DFT results

Compound  Symmetry  System  Functional  Remark  Result  observed
magnesium titanium molybdenum oxide MgTiMoO6  P21212  -  r²SCANh  -  volume 10.7 Å³/atom  -
ZnPbPAs  R3m  -  r2SCAN  metallic, and in good metals electrons carry most of the heat; the lattice part leaves out scattering by electrons, so may be too high  lowest optical phonon at the zone centre (negative if imaginary) 46.16 cm⁻¹; mean lattice thermal conductivity at 300 K 14.86 W/(m K); lattice thermal conductivity across the c axis at 300 K 17.87 W/(m K); lattice thermal conductivity along the c axis at 300 K 8.825 W/(m K); mean lattice thermal conductivity at 300 K with a single isotope of each element 15.24 W/(m K)  -
SrZnPF  P4/nmm  -  r2SCAN  -  mean Bader basin volume (Sr) 17.2 Å³; mean Bader basin volume (Zn) 13.4 Å³; mean Bader basin volume (P) 28.1 Å³; mean Bader basin volume (F) 14.0 Å³  -
nickel aluminum arsenide Ni4AlAs3  P-6m2  -  r2SCAN  -  reflectance (450 nm) 46 %; reflectance (550 nm) 59 %; reflectance (633 nm) 58 %; reflectance (650 nm) 59 %  -
Ti2MoCr intermetallic  Fm-3m  -  PBEsol  not the ground state  lowest optical phonon at the zone centre (negative if imaginary) 145.4 cm⁻¹  -
Pb2YSbO6  Fm-3m  -  r2SCAN  -  energy of formation -2.01 eV/atom  -
SnPt2S2TeSe3  Cm  -  rMS-RPBEl  doubtful: it includes the strain energy of another functional's geometry  energy of formation -0.33 eV/atom  -
hexagonal YInO3  P63cm  electron self-trapping  r2SCAN  no self-trapped carrier was found  trapping energy 0.00 eV  -
Ca5Ga2N4  Cmce  (001) surface, ending in Ga over Ca  r2SCAN  -  surface energy 1.00 J/m2  -
Ca3Mg9Zn2 intermetallic  Immm  -  r2SCAN  -  unscreened plasma energy of free electrons 5.15 eV; least unscreened plasma energy over polarisations 4.49 eV; lowest plasmon 10.45 eV; plasmonic quality −ε1/ε2 at 633 nm 1.6; sunlight absorbed by an opaque piece 20 %; daylight through a 10 nm film 35 %  -
copper tin lead sulfide Cu4SnPbS6  Cm  -  PBEsol  -  lowest optical phonon at the zone centre (negative if imaginary) 47.64 cm⁻¹  -
Ag2GeTe3  Cm  -  PBEsol  -  calculated band gap 0.00 eV  Ag2GeTe3 (phase not stated): band gap 0.25 eV (electrical)
YMnCo4 intermetallic  P-6m2  -  r2SCAN  -  net moment 1.59 μB/atom  -
LaCu2Au10 intermetallic  Fmmm  -  r2SCAN  -  calculated band gap with spin-orbit coupling 0.00 eV  -
C16H20FeN14S2  P-1  holes in the valence band  HSE06 with spin–orbit coupling  The holes are so heavy that they may hop rather than move in bands, which the calculation assumes  Seebeck coefficient at 300 K (doping 1e+18 per cm³) 724 μV/K; Seebeck coefficient at 300 K (doping 1e+19 per cm³) 525 μV/K; Seebeck coefficient at 300 K (doping 1e+20 per cm³) 326 μV/K  -
C15H13Cl2NOS  P-1  -  r²SCAN+rVV10  -  distance to the next valence band 0.00 eV  -
Al3BN2P2  P3m1  -  PBEsol  -  elastic constant C33 314.2 GPa; elastic constant C44 54.06 GPa; Poisson's ratio (Hill average) 0.277; Vickers hardness (empirical estimate) 10.97 GPa; longitudinal speed of sound in a polycrystal 9.030 km/s; transverse speed of sound in a polycrystal 5.017 km/s  -
sodium cadmium oxide Na14Cd2O9  P-3  substitutional N on the O site, Wyckoff site 6g, x = 0.04, y = 0.69, z = 0.66  r²SCAN with HSE06 band edges  -  unpaired electrons (charge +1) 2; unpaired electrons (charge 0) 1; unpaired electrons (charge -1) 0.00  -
CaB4O6F2  P-1  -  r2SCAN  -  calculated least direct gap 6.57 eV  -
4H-SiC  -  F interstitial next to a C interstitial  HSE06  the host may rearrange around C_i–F_i(+1); the host may rearrange around C_i–F_i(0)  transition level above valence band (+1/0) 1.75 eV; transition level below conduction band (+1/0) 1.39 eV  -
TlInP2Se6  P-1  -  HSEsol  -  calculated band gap 2.26 eV  -
MgZrIrAl intermetallic  F-43m  -  r²SCAN shifted to the HSE06 gap  -  direct absorption at 589 nm 1.2 per μm; efficiency of an ideal solar cell 0.5 μm thick by direct absorption 13.8 %  -
HfTa  Fd-3m  on the lattice of HfW  PBEsol  -  mean distance to the nearest neighbour 2.845 Å; mean distance from the Ta site to its 8 nearest neighbours 2.845 Å  -
AlB2-type MnB2  P6/mmm  -  LDA  -  longitudinal speed of sound 9.50 km/s; transverse speed of sound 5.60 km/s; Debye temperature 950 K  Debye temperature 630 K (calorimetric, low-temperature heat capacity)
TaRh intermetallic  P21/m  -  PBEsol  -  energy relative to the P4/mmm structure 13.32 meV/atom; Poisson's ratio (Hill average) 0.347; longitudinal speed of sound in a polycrystal 4.895 km/s; transverse speed of sound in a polycrystal 2.366 km/s; elastic Debye temperature 317.3 K  -
K4PdPtAs4  C2/m  -  r²SCAN+rVV10  -  energy of formation -0.61 eV/atom  -
LuSnSbO6  P312  -  HSE06  -  calculated least direct gap 4.81 eV; calculated band gap with spin-orbit coupling 4.75 eV; calculated least direct gap with spin-orbit coupling 4.81 eV  -
Al0.75In0.25N–Ga0.8125Al0.1875N heterointerface, (0001) orientation, at the in-plane lattice constant of GaN  -  -  HSE06 with spin–orbit coupling  -  calculated first layer's gap 3.569 eV; calculated second layer's gap 3.572 eV  -
lutetium indium tantalum oxide LuInTa2O8  Cm  -  SevenNet-0 (machine-learned potential)  -  shear modulus (Hill average) 42.35 GPa; Young's modulus (Hill average) 116.2 GPa; Poisson's ratio (Hill average) 0.372; longitudinal speed of sound in a polycrystal 5.348 km/s; transverse speed of sound in a polycrystal 2.414 km/s; elastic Debye temperature 329.8 K  -
crystalline Nb3Pb/a-HfO2 interface, interfacial oxygen 4.5 nm⁻²  -  -  r2SCAN  a learned potential made the glass; this method failed its lab check  effective work function 4.140 eV  -
iron boride FeB3  C2/m  -  r2SCAN  -  density 4.73 g/cm³; energy above competing phases 136 meV/atom; cohesive energy 5.81 eV/atom; states at Fermi level 0.16 per eV per atom  -
AgIn4AlTe8  P-42m  -  r²SCAN+rVV10  -  mean on site force constant (Ag) 51 N/m; mean on site force constant (In) 112 N/m; mean on site force constant (Al) 127 N/m; mean on site force constant (Te) 100 N/m  -